According to r2SCAN + spin-orbit coupling, orthorhombic CrCoAs₂ [Pmn2₁] has an orbital moments (spins along c, Co) of 0.031 μB.
According to r2SCAN + spin-orbit coupling, tetragonal LaFeSn [P4/nmm] has an orbital moments (spins along a, Fe) of 0.074 μB.
At the r2SCAN + spin-orbit coupling level, orthorhombic CrOF [Pmmn] shows an orbital moments (spins along b, Cr) of -0.025 μB and an orbital moments (spins along a, Cr) of -0.024 μB.
At the r2SCAN + spin-orbit coupling level, cubic VFeCoSn [F-43m] shows an orbital moments (spins along a, V) of -0.014 μB, an orbital moments (spins along a, Fe) of 0.025 μB and an orbital moments (spins along a, Co) of 0.041 μB.
According to r2SCAN + spin-orbit coupling, tetragonal CoNiRhPt [I-4m2] has an orbital moments (spins along c, Co) of 0.076 μB and an orbital moments (spins along a, Co) of 0.076 μB.
According to r2SCAN + spin-orbit coupling, Ca2Mn2C2N [C2/m] has an orbital moments (spins along [0.60 0 1], Mn) of -0.003 μB.
According to r2SCAN + spin-orbit coupling, Mn3GaC [Pm-3m] has an orbital moments (spins along c, C) of -0.002 μB and an orbital moments (spins along a, C) of 0.000 μB.
At the r2SCAN + spin-orbit coupling level, tetragonal ScCo₂NiC [P4/mmm] shows an orbital moments (spins along a, C) of 0.002 μB.
According to r2SCAN + spin-orbit coupling, rhombohedral NaCa₃RuO₆ [R-3c] has an orbital moments (spins along c, O) of 0.003 μB and an orbital moments (spins along a, O) of 0.003 μB.
At the r2SCAN + spin-orbit coupling level, CaCrP2O7 [P-1] shows an orbital moments (spins along [0.11 −0.55 1], Cr) of -0.036 μB.
At the r2SCAN + spin-orbit coupling level, Ti3V2Zn [P4/mmm] shows an orbital moments (spins along c, V) of -0.022 μB and an orbital moments (spins along a, V) of -0.021 μB.
According to r2SCAN + spin-orbit coupling, tetragonal VCoRhGe [I-4m2] has an orbital moments (spins along c, V) of 0.006 μB, an orbital moments (spins along c, Rh) of 0.005 μB, an orbital moments (spins along a, V) of 0.005 μB and an orbital moments (spins along a, Rh) of 0.005 μB.
At the r2SCAN + spin-orbit coupling level, tetragonal Mn₂Fe₂NiIrGa₂ [P-4m2] shows an orbital moments (spins along b, Ni) of 0.021 μB, an orbital moments (spins along b, Ir) of 0.018 μB and an orbital moments (spins along a, Ni) of 0.024 μB.
At the r2SCAN + spin-orbit coupling level, cubic Fe₂NiSi [F-43m] shows an orbital moments (spins along a, Ni) of 0.026 μB.
At the r2SCAN + spin-orbit coupling level, rhombohedral Y₃Fe₈Co [R-3m] shows an orbital moments (spins along c, Co) of 0.068 μB and an orbital moments (spins along a, Co) of 0.064 μB.
At the r2SCAN + spin-orbit coupling level, cubic MnCoRhAl [F-43m] shows an orbital moments (spins along [110], Rh) of 0.003 μB and an orbital moments (spins along [110], Al) of -0.001 μB.